When Sc4Ti2N [I4/mmm] is calculated with DFT (r2SCAN), the cell volume (Z = 2) is 291.7 Å³. When La5AgIn4 [P4/mmm] is calculated with DFT (r2SCAN), the cell volume is 302.5 Å³ and the number of formula units Z is 1.